Calculated properties

## Fe5Pd4Pt (P4/mmm, no. 123)
PBEsol results
remark: another spin order may be lower
M_tot: 16.26 μB per formula unit

## cobalt monoboride (P213, no. 198)
r2SCAN results
remark: the magnetic order is undecided
M_tot: 0.25 μB per formula unit

## V2AlB6 (R-3m, no. 166)
PBE results
M_tot: 0.00 μB per formula unit

## Mg3In2GaAs3Se3 (Pmm2, no. 25)
HSE06 results
M_tot: 0.00 μB per formula unit

## Sn3V2S2Se8 (P3m1, no. 156)
PBE results
remark: another spin order may be lower
M_tot: 2.28 μB per formula unit

## CuAu6In2 (P42/mnm, no. 136)
r2SCAN results
M_tot: 0.00 μB per formula unit

## Ta3B (Pmmm)
r2SCAN results
M_tot: 0.00 μB per formula unit

## TlC4Br (Immm, no. 71)
r2SCAN+rVV10 results
M_tot: 0.00 μB per formula unit

## ThMnRhSi2 (P42/mmc, no. 131)
r2SCAN results
M_tot: 0.00 μB per formula unit

## AgCrMn3O8 (C2/m)
PBE results
M_tot: 0.00 μB per formula unit

## Ti6Co5Pd (Immm, no. 71)
PBEsol results
M_tot: 3.13 μB per formula unit

## wurtzite CuCl (P63mc)
r2SCAN results
M_tot: 0.00 μB per formula unit